We ran the study of adsorption in HSE06+D4 (starting from r2SCAN's structures) on the (121) surface of Ti3IrN in Imma and found that its H adsorption energy (HSE06+D4) is -0.86 eV.